Calculations on monoclinic NaCuS$_4$O$_{14}$ (No. 14) with r²SCAN yield a unit cell volume of 558.0 Å³, a number of atoms in the cell of 40 and a volume per atom of 13.95 Å³.
With r²SCAN+rVV10, we obtain for monoclinic Na$_2$PuZr$_2$Te$_6$ (sodium plutonium zirconium telluride) (No. 12) a cell volume (Z = 2) of 692.8 Å³.
Calculations on orthorhombic HRhS$_2$ (No. 31) with r²SCAN+rVV10 yield a volume of the unit cell (8 atoms) of 125.5 Å³ and a volume per atom of 15.69 Å³.
Calculations on C15 CaPt2 (Fd-3m) with GGA-PBEsol yield a volume of the conventional unit cell (24 atoms) of 439.5 Å³.